Calculated properties

Q: What does SevenNet-0 (machine-learned potential) give for GaSiZr4 (P4/mcc, tetragonal)?
A: The conventional cell volume is 241.3 Å³ and the number of atoms in the cell is 12.

Task: estimate the DFT-r2SCAN result for β-copper aluminum oxide.
Answer: volume of the unit cell 175.7 Å³ and number of atoms in the cell 16